Calculated properties

Compound; Space group; Case; Method; Mean outward shift of the defect site's first shell of neighbours [Å]; Largest shift of a host atom [Å]
Ba₅As₂; P-1, No. 2; neutral As vacancy, 28 atoms/cell; r2SCAN; 0.131; 0.262